Computed values

formula & symmetry & system & theory & result \\
\hline
VCr2O5 & I41/amd & - & r2SCAN+U shifted to the HSE06 gap & refractive index at 589 nm (across c) 2.59; refractive index at 589 nm (along c) 2.23 \\
Li8N2Se & I41md & fluorine dopant on a selenium site, in the growth regime where the defect forms most readily & r2SCAN with HSE06 band edges & formation energy with Fermi level in mid gap 1.04 eV \\